Within r2SCAN, CsSbF6 (R-3) is found to have a Fröhlich α (electrons) of 6.47, a hole–LO-phonon Fröhlich coupling αh of 31.0 and an average LO phonon energy of 25 meV.
In2PAs (#156) was studied in GFN1-xTB (tight binding), where its atomic volume equals 27.2 Å^3/atom.